Computed values

With SevenNet-l3i5 (machine-learned potential), we obtain for HfZrSi2O8 (I-4m2) a unit cell volume of 267.7 Å³ and a number of formula units Z of 2.
With MACE-MPA-0 (machine-learned potential), we obtain for cubic elemental tin (Sn) (Ia3̄, #206) a unit cell volume (16 atoms) of 523.1 Å³ and a volume per atom of 32.70 Å³.